{"formula": "Y3As2Se", "sg": "Immm", "xc": "r2SCAN meta-GGA", "electrical resistivity at 300 K [μΩ·cm]": 16.9}